Compound  Case  Functional  Maximum distance from U to its first-shell neighbors [Å]  avg. transverse strain ε_T [%]
β-UCdO4  [001] axis strained uniaxially by +1.6%  r2SCAN meta-GGA  2.191  -0.676